Calculated properties

According to PBE, tetragonal HfAg (P4/nmm, #129) has a conventional cell volume (Z = 2) of 78.72 Å³ and a volume per atom of 19.68 Å³.
At the r2SCAN level, rhombohedral ZnFe2TcO6 (R-3, #148) shows a conventional cell volume (hexagonal axes) of 627.6 Å³ and a number of atoms in the cell of 60.
According to PBEsol, Cu3Au-type Pd3Sn has a conventional cell volume (Z = 1) of 62.79 Å³.
At the r2SCAN level, monoclinic WVSn2S8 (C2/m, #12) shows a conventional cell volume (Z = 2) of 533.0 Å³.
According to r2SCANh, monoclinic InGa2Te3 (C2/m, #12) has a conventional cell volume of 813.1 Å³ and a number of formula units Z of 4.
At the PBE level, In2GaAuSb4 (R3m) shows a conventional cell volume (hexagonal axes) of 795.4 Å³ and a number of formula units Z of 3.
According to PBEsol, orthorhombic ZrSn (Cmcm, #63) has a conventional cell volume of 179.0 Å³ and a number of atoms in the cell of 8.
At the r2SCAN level, half-Heusler ZrPdSn shows a conventional cell volume (12 atoms) of 256.9 Å³.
At the PBE level, orthorhombic Ta2CSi (Pmm2, #25) shows a conventional cell volume (4 atoms) of 58.39 Å³.
At the HSE06 level, cubic MgAgNiAl (F-43m, #216) shows a conventional cell volume of 237.5 Å³, a number of atoms in the cell of 16 and a volume per atom of 14.84 Å³.
At the EAM (force field) level, rhombohedral Ti3TaCo12 (R-3m, #166) shows a conventional cell volume (hexagonal axes, Z = 3) of 603.5 Å³.
At the PBEsol level, trigonal LiNaAg2Se2 (P-3m1, #164) shows a conventional cell volume (6 atoms) of 119.6 Å³.